Computed values

DFT-r2SCAN predicts that monoclinic La3RhAu2 in No. 12 has a Fermi-level DOS including spin-orbit effects of 0.56 per eV per atom.